Task: estimate the the study of adsorption in BEEF-vdW (on RPBE's structures) result for the (110) face of HfTiN2 in #123.
Answer: BEEF-vdW ensemble uncertainty in the H adsorption energy 0.24 eV